Computed values

## monoclinic BaAuGa11 (space group C2/m)
r2SCAN results
R at λ = 450 nm: 80 %
R at λ = 550 nm: 80 %
R at λ = 633 nm: 80 %
R at λ = 650 nm: 80 %